Computed values

* ZnBe4S5 (space group I-4m2, No. 119): PET-OMat-S+D3(BJ) (machine-learned potential) elastic constant C44 71.91 GPa, Poisson's ratio (Hill average) 0.245, longitudinal speed of sound in a polycrystal 7.693 km/s, transverse speed of sound in a polycrystal 4.468 km/s, elastic Debye temperature 598.9 K
* HfV2N (space group P4/nmm): SevenNet-l3i5 (machine-learned potential) elastic constant C44 50.10 GPa, Poisson's ratio (Hill average) 0.327, longitudinal speed of sound in a polycrystal 5.618 km/s, transverse speed of sound in a polycrystal 2.846 km/s, elastic Debye temperature 402.6 K
* Sc4AuHgC2 (space group P-6m2): PET-OMAD-S (machine-learned potential) elastic constant C44 28.45 GPa, Poisson's ratio (Hill average) 0.320, longitudinal speed of sound in a polycrystal 4.336 km/s, transverse speed of sound in a polycrystal 2.232 km/s, elastic Debye temperature 290.5 K
* ZrPo (space group P63/mmc): PET-MAD-S 1.6 (machine-learned potential) elastic constant C44 37.87 GPa, Poisson's ratio (Hill average) 0.295, longitudinal speed of sound in a polycrystal 3.692 km/s, transverse speed of sound in a polycrystal 1.991 km/s, elastic Debye temperature 221.5 K
* KBrCl2 (space group P6_3/mmc, No. 194): LDA elastic constant C44 -0.34 GPa
* VSr3PO8 (space group R3m, No. 160): SevenNet-0 (machine-learned potential) elastic constant C44 23.97 GPa, Poisson's ratio (Hill average) 0.335, longitudinal speed of sound in a polycrystal 5.171 km/s, transverse speed of sound in a polycrystal 2.578 km/s, elastic Debye temperature 357.4 K
* Ga3BaGe (space group I4mm, No. 107): PET-MAD-S 1.6 (machine-learned potential) elastic constant C44 36.70 GPa, highest zone-centre vibration of the computed cell 191.4 cm⁻¹, Poisson's ratio (Hill average) 0.303
* GaV4Si (space group P4/mmm, No. 123): SevenNet-l3i5 (machine-learned potential) elastic constant C44 51.40 GPa, Poisson's ratio (Hill average) 0.354, longitudinal speed of sound in a polycrystal 5.531 km/s, transverse speed of sound in a polycrystal 2.626 km/s, elastic Debye temperature 368.7 K
* Cu5AgP (space group P4/mmm, No. 123): MACE-MPA-0 (machine-learned potential) elastic constant C44 39.00 GPa, Poisson's ratio (Hill average) 0.364, longitudinal speed of sound in a polycrystal 4.429 km/s, transverse speed of sound in a polycrystal 2.048 km/s, elastic Debye temperature 287.0 K
* Ga2In4P3As3 (space group P3m1, No. 156): LDA elastic constant C44 30.14 GPa, Poisson's ratio (Hill average) 0.286, Vickers hardness (empirical estimate) 5.100 GPa, longitudinal speed of sound in a polycrystal 4.664 km/s, transverse speed of sound in a polycrystal 2.553 km/s, elastic Debye temperature 291.9 K
* ScGeSe3 (space group R-3, No. 148): HSE06+D3(BJ) elastic constant C44 15.20 GPa, highest zone-centre vibration of the computed cell 343.2 cm⁻¹, Poisson's ratio (Hill average) 0.231
* HgCd3S3Te (space group P3m1): PET-MAD-S 1.6+D3(BJ) (machine-learned potential) elastic constant C44 11.75 GPa, Poisson's ratio (Hill average) 0.380, longitudinal speed of sound in a polycrystal 3.541 km/s, transverse speed of sound in a polycrystal 1.560 km/s, elastic Debye temperature 174.1 K
* IrTa2 (space group I4/mmm, No. 139): PET-OMat-S (machine-learned potential) elastic constant C44 47.43 GPa, Poisson's ratio (Hill average) 0.425, longitudinal speed of sound in a polycrystal 3.830 km/s, transverse speed of sound in a polycrystal 1.382 km/s, elastic Debye temperature 181.6 K
* Ba2VO4 (space group I4/mmm): SevenNet-l3i5 (machine-learned potential) elastic constant C44 32.69 GPa, Poisson's ratio (Hill average) 0.282, longitudinal speed of sound in a polycrystal 4.718 km/s, transverse speed of sound in a polycrystal 2.598 km/s, elastic Debye temperature 343.0 K
* LiCaTeI (space group R3m): PET-OMat-S+D3(BJ) (machine-learned potential) elastic constant C44 2.39 GPa, Poisson's ratio (Hill average) 0.416, longitudinal speed of sound in a polycrystal 2.550 km/s, transverse speed of sound in a polycrystal 0.969 km/s, elastic Debye temperature 97.25 K
* Zn4Pt5Co (space group P4/mmm, No. 123): MACE-MPA-0 (machine-learned potential) elastic constant C44 82.06 GPa, Poisson's ratio (Hill average) 0.329, longitudinal speed of sound in a polycrystal 4.357 km/s, transverse speed of sound in a polycrystal 2.199 km/s, elastic Debye temperature 302.2 K
* Pb2SnS3 (space group P-3m1, No. 164): PBEsol elastic constant C44 51.57 GPa, Poisson's ratio (Hill average) 0.265, longitudinal speed of sound in a polycrystal 3.871 km/s, transverse speed of sound in a polycrystal 2.189 km/s, elastic Debye temperature 247.7 K
* NiPt2CoW2 (space group P4mm, No. 99), lattice parameters set to Fe2CoPt2Ni values: MACE-MPA-0 (machine-learned potential) elastic constant C44 225.8 GPa, Poisson's ratio (Hill average) 0.340, longitudinal speed of sound in a polycrystal 5.646 km/s, transverse speed of sound in a polycrystal 2.780 km/s, elastic Debye temperature 393.3 K
* ZrSrF6 (space group P312, No. 149): PET-MAD-S 1.6 (machine-learned potential) elastic constant C44 33.70 GPa, Poisson's ratio (Hill average) 0.260, longitudinal speed of sound in a polycrystal 3.517 km/s, transverse speed of sound in a polycrystal 2.003 km/s, elastic Debye temperature 252.7 K